Calculations on BrCs in #160 with PBEsol yield a theoretical band gap of 4.18 eV. Experiment gives BrCs (CsCl type, Pm-3m) a band gap of 7.3 eV (mostly low-temperature values). With HSE06, we obtain for C₆H₂₀CoN₂O₁₂ in #2 a theoretical band gap of 4.84 eV.